crystal & space group & functional & result \\
\hline
Li1 Mg1 P1 & #62 & PBEsol & cell volume V (Z = 4) 214.4 Å³ \\
Cu1 Hf1 In1 Zr1 & #99 & r2SCAN & unit cell volume 76.80 Å³; number of formula units Z 1 \\
orthorhombic LaInO3 & Pnma & PBEsol & volume of the unit cell (Z = 4) 277.5 Å³ \\
Ca6N3HI2 & P-3m1 & HSE06 & unit cell volume 245.9 Å³; number of formula units Z 1 \\
As1 O6 P1 Sc2 & #160 & MACE-MPA-0 (machine-learned potential) & unit cell volume (hexagonal axes) 452.3 Å³; number of formula units Z 3 \\
Ag6InSb & I4/mmm & OFR2 & unit-cell volume 299.9 Å³; number of atoms in the cell 16 \\
Au1 Ba1 Ca1 Cl1 O2 & #10 & HISS & volume of the conventional unit cell (Z = 2) 268.0 Å³; volume per atom 22.33 Å³ \\
Cd1 Mg2 O4 Zn1 & #6 & PBEsol & volume of the conventional unit cell 103.1 Å³; number of formula units Z 1 \\